Within r2SCAN+rVV10, C8H9CuN5O3S (P-1) is found to have a total magnetic moment per formula unit of 1.00 μB. Within r2SCAN, HfVAs (Pnma) is found to have a net magnetic moment of 0.00 μB per formula unit. TiMo4Ga2 (R-3m) was studied in r2SCAN, where its total magnetic moment per formula unit equals 0.00 μB. Within r2SCAN+SOC, MnPb2 (I4/mcm) (remark: not the ground state) is found to have a magnetic moment of 4.03 μB per formula unit. Within r2SCAN+U, Gd2MgCrO6 (P-1) is found to have a magnetic moment of 0.00 μB/formula unit. Mg2ZnTe3O12 (P-31m) was studied in r2SCAN, where its total spin moment equals 0.00 μB/formula unit. CaC6 (P63/mmc) was studied in r2SCAN, where its magnetic moment equals 0.00 μB per formula unit. Within r2SCAN+rVV10, RbAgTiTe3 (P21/m) is found to have a net moment of 0.00 μB/formula unit. Within r2SCAN, GdPdHg (P-62m) is found to have a net magnetic moment of 7.45 μB per formula unit. Within r2SCAN, LiCa3SbO6 (R-3c) is found to have a magnetic moment of 0.00 μB per formula unit. Within r2SCAN0, FeTe2O5Br (P21/c) is found to have a magnetic moment per formula unit of 0.00 μB. Within r2SCAN+rVV10, CsLiThSe3 (Cmcm) is found to have a magnetic moment of 0.00 μB per formula unit. Within r2SCAN, CaBi2O4 (C2/m) is found to have a total spin moment per formula unit of 0.00 μB. Within r2SCAN, LuMnVO4 (P4122) is found to have a total magnetic moment of 3.00 μB per formula unit. Cs3PO2S2 (Pnma) was studied in r2SCAN+rVV10, where its total spin moment equals 0.00 μB per formula unit. HgMnTe2 (P-4m2) was studied in r2SCAN+rVV10, where its M_tot per f.u. equals 0.00 μB.